First-principles data

When La₂Ni₄InGe₃ (P4̄m2, #115) is calculated with r²SCAN, the In 5s orbital occupancy per atom is 1.2, the In 5s-band center vs. E_F (occupied states) is -5.97 eV, the In 5p orbital occupancy per atom is 2.2, the In 5p-band center vs. E_F (occupied states) is -3.44 eV, the Ge 4s orbital occupancy per atom is 1.4 and the Ge 4s-band center vs. E_F (occupied states) is -8.86 eV.